Calculated properties

GaInSc4N6 (P2/m) by DFT (r2SCAN) → lowest zone-centre optic mode frequency (negative when imaginary) 92.66 cm-1
V3Na2Br8 (R-3m) by r2SCAN+U+rVV10 → modulus of the vanadium nuclear quadrupole coupling e²Qq/h 0.906 MHz, highest nuclear quadrupole resonance frequency of vanadium 0.194 MHz
Fe4Cu3YbO12 (Im-3) by r2SCAN+U → plasma frequency ωp 0.30 eV, root mean square (RMS) electron velocity on the Fermi surface 0.52 ×10⁵ m/s, ρλ 343 ×10⁻¹⁶ Ω m², spin polarization of the current -30 %
ScAuCaS3 (Cmcm) by DFT (r2SCAN) (remark: elastically unstable) → C44 -12.1 GPa, C55 21.5 GPa, C66 25.7 GPa
rock-salt NbC (Fm-3m), T = 600 K by DFT (r2SCAN) (remark: metallic, and in good metals electrons carry most of the heat; by r2SCAN, their part is 31 W/(m K) at 300 K; the lattice part leaves out scattering by electrons, so may be too high) → phonon thermal conductivity 63 W m⁻¹ K⁻¹, lattice thermal conductivity without isotope scattering 63 W m⁻¹ K⁻¹, phonon thermal conductivity for a grain size of 100 nm 35 W m⁻¹ K⁻¹, lattice thermal diffusivity 18 mm²/s, heat capacity at constant volume (Cv) 3.39 MJ/(m³ K), anharmonic phonon linewidth as a percentage of phonon frequency (weighted by heat capacity) 0.53
Cu2MgSiSe4 (Pmn21) by Boltzmann equation in r2SCAN → off-diagonal fraction κOD/κL at 300 K (BTE, r2SCAN) 3.62 %, lattice thermal conductivity anisotropy ratio κ_max/κ_min at 300 K (BTE, r2SCAN) 1.21, smallest principal value of the lattice thermal conductivity tensor at 300 K calculated with the r²SCAN functional 3.07 W m⁻¹ K⁻¹, average relative linewidth ⟨Γ/ω⟩ at 300 K from the r2SCAN phonon Boltzmann equation 2.34 %, directionally averaged lattice thermal conductivity κL at 300 K from the r2SCAN phonon BTE 3.50 W m⁻¹ K⁻¹
cubic Sc4C3 (110) covered by monoclinic TaSe3 (001) by r2SCAN+rVV10 (remark: this method failed a lab check: work of separation) → W_sep 2.09 J m⁻²
TaVIr2 (P4/mmm) by DFT (r2SCAN) → D(EF) 0.59 per eV per atom
ordered CdS0.6Se0.4 (I-4m2), -2% [001] uniaxial strain by SevenNet-l3i5 (machine-learned potential) → lowest zone-centre optic mode frequency (negative when imaginary) 35.83 cm-1
Al2Ir2NiZr3Mg (Amm2) by DFT (r2SCAN) → n(Al 3p) per atom summed over filled states 2.4, EF-referenced center of mass of the occupied Al 3p partial DOS -3.10 eV
Sc2AsS (R-3m) by DFT (r2SCAN) → plasma frequency ωp 4.89 eV, root mean square (RMS) electron velocity on the Fermi surface 6.92 ×10⁵ m/s, ρλ 14.8 ×10⁻¹⁶ Ω m², lowest free-carrier plasma energy 4.74 eV, highest plasma frequency ωp in any direction 5.17 eV, ρλ product along the best axis 13.5 ×10⁻¹⁶ Ω m²
Cu2HgSiSe4 (I-42m) by DFT (r2SCAN) → bulk elastic modulus 66 GPa
matlockite-type LaOBr (001)/In (101) interface by r2SCAN+rVV10 (remark: this method failed a lab check: a work of adhesion's change between two substrates) → W_sep 0.27 J m⁻², work of adhesion (capped at twice the metal surface energy) 0.27 J m⁻², angle of contact 118 degrees
C26H20MnN10O4S2 (P-1) by r2SCAN+rVV10 → density of states effective mass for electrons 4.2 m_e, effective density of states in the conduction band at 300 K 2.2e+20 per cm³, energy separation to the next conduction band of the same spin 0.33 eV, energy of the opposite-spin conduction band minimum above the CBM 0.01 eV, hole density-of-states effective mass 11 m_e, effective density of states for holes at T = 300 K 8.6e+20 per cm³
Zr2N2Te (P63/mmc), (11-20) face, film 3.7 angstroms in thickness by hybrid DFT (HSE06) → calculated minimum direct band gap 1.742 eV
LaRhTeO6 (P-31c), at 600 K by DFT (r2SCAN) → phonon thermal conductivity 4.0 W m⁻¹ K⁻¹, lattice thermal conductivity without isotope scattering 4.1 W m⁻¹ K⁻¹, phonon thermal conductivity for a grain size of 100 nm 3.4 W m⁻¹ K⁻¹, lattice thermal diffusivity 1.5 mm²/s, heat capacity at constant volume (Cv) 2.78 MJ/(m³ K), anharmonic phonon linewidth as a percentage of phonon frequency (weighted by heat capacity) 2.0